Computed values

TiSi [Cmmm] / DFT-PBEsol / unit-cell volume (Z = 2): 56.59 Å³ / volume per atom: 14.15 Å³
Ti2HgCl4 [C2/m, no. 12] / PET-OMAD-S+D3(BJ) (machine-learned potential) / unit-cell volume (Z = 2): 312.0 Å³ / volume per atom: 22.28 Å³
ZrNi2Sn [Fm-3m] / DFT (LDA) / unit-cell volume (16 atoms): 233.8 Å³ / volume per atom: 14.61 Å³
BaMgSn2Se6 [P2_1/c, no. 14] / r²SCAN+rVV10 / unit-cell volume: 1216 Å³ / number of atoms in the cell: 40 / volume per atom: 30.40 Å³